First-principles data

r2SCAN gives Ta5S8 (P63/mmc) a logarithmic volume derivative of the magnetic moment of 2.66 and a K of 101 GPa.
r2SCAN gives MnPd12In3 (P4/mmm) a logarithmic volume derivative of the magnetic moment of 0.37 and a K of 161 GPa.
r2SCAN gives V2CoSi (Ama2) a logarithmic volume derivative of the magnetic moment of 4.54 and a K of 210 GPa.
r2SCAN gives InLa$_2$Si (Amm2) a logarithmic volume derivative of the magnetic moment of 0.13 and a K of 59.0 GPa.
r2SCAN predicts that half-Heusler SnIrTi has a logarithmic volume derivative of the magnetic moment of 0.92 and a K of 157 GPa.
r2SCAN gives Pt$_2$FeV (Pmmn) a logarithmic volume derivative of the magnetic moment of 1.29 and a K of 207 GPa.
r2SCAN gives AlCrV$_4$ (C2/m) a logarithmic volume derivative of the magnetic moment of 4.49 and a K of 118 GPa.
r2SCAN gives La4In3Si (Pmm2) a logarithmic volume derivative of the magnetic moment of -0.16 and a K of 52.6 GPa.
r2SCAN gives SrMn2Ge2 (I4/mmm) a logarithmic volume derivative of the magnetic moment of 0.46 and a K of 62.8 GPa.
r2SCAN+U predicts that Na2Ni(SeO4)2·2H2O (P-1) has a logarithmic volume derivative of the magnetic moment of -0.02 and a K of 48.6 GPa.
r2SCAN gives InMn$_8$Ta$_3$ (P3m1) a logarithmic volume derivative of the magnetic moment of 2.22 and a K of 103 GPa.
r2SCAN gives MgSc$_3$N (C2/m) a logarithmic volume derivative of the magnetic moment of 1.54 and a K of 74.0 GPa.
r2SCAN predicts that V2RhGa (I4/mmm) has a logarithmic volume derivative of the magnetic moment of 4.07 and a K of 201 GPa.
r2SCAN predicts that IrCuAgF$_6$ (P4$_2$nm) has a logarithmic volume derivative of the magnetic moment of -0.05 and a K of 81.8 GPa.
r2SCAN predicts that ErMn6Sn6 (P6/mmm) (remark: 4f moments left out) has a logarithmic volume derivative of the magnetic moment of 0.91 and a K of 63.7 GPa.
r2SCAN predicts that AlPtCe (Pnma) has a logarithmic volume derivative of the magnetic moment of 0.38 and a K of 99.4 GPa.
r2SCAN gives PtPd$_5$Fe$_6$ (Immm) a logarithmic volume derivative of the magnetic moment of 0.33 and a K of 184 GPa.
r2SCAN predicts that Al$_3$NiSc$_2$ (P6$_3$/mmc) has a logarithmic volume derivative of the magnetic moment of 0.82 and a K of 108 GPa.
r2SCAN predicts that Rh$_6$Ni$_2$V (C2/m) has a logarithmic volume derivative of the magnetic moment of 9.11 and a K of 247 GPa.
r2SCAN gives YbNdS$_3$ (Cmcm) (remark: 4f moments left out) a logarithmic volume derivative of the magnetic moment of -0.42 and a K of 75.7 GPa.
r2SCAN predicts that Co$_3$Se$_8$ (R$\bar{3}$) has a logarithmic volume derivative of the magnetic moment of 2.99 and a K of 80.8 GPa.
r2SCAN predicts that BaYCu2O5 (P4/mmm) has a logarithmic volume derivative of the magnetic moment of 0.63 and a K of 142 GPa.
r2SCAN gives Cu$_2$YF$_6$ (C2/m) a logarithmic volume derivative of the magnetic moment of 0.06 and a K of 59.9 GPa.
r2SCAN gives Sc4Mg3Sn (R-3m) a logarithmic volume derivative of the magnetic moment of 1.93 and a K of 58.3 GPa.
r2SCAN predicts that MoO2-type technetium(IV) oxide has a logarithmic volume derivative of the magnetic moment of 2.53 and a K of 197 GPa.
r2SCAN predicts that RuTa$_2$ (I4/mmm) has a logarithmic volume derivative of the magnetic moment of 6.34.
r2SCAN gives Ga$_2$In$_2$Au$_4$Ba$_3$ (P$\bar{3}$m1) a logarithmic volume derivative of the magnetic moment of 1.98 and a K of 44.4 GPa.
r2SCAN predicts that Au$_3$Co$_2$Zr$_3$ (P$\bar{6}$2m) has a logarithmic volume derivative of the magnetic moment of 3.41 and a K of 147 GPa.
r2SCAN predicts that Cu$_3$Pd$_4$Fe (P4/mmm) has a logarithmic volume derivative of the magnetic moment of 0.20 and a K of 175 GPa.
r2SCAN+U gives Fe$_4$La$_3$CaO$_{12}$ (Pm) a logarithmic volume derivative of the magnetic moment of 0.15 and a K of 173 GPa.
r2SCAN predicts that CoMn$_2$Sb (Imm2) has a logarithmic volume derivative of the magnetic moment of 0.83.
r2SCAN gives CuNi$_3$La$_2$ (Fmmm) a logarithmic volume derivative of the magnetic moment of 2.23 and a K of 85.0 GPa.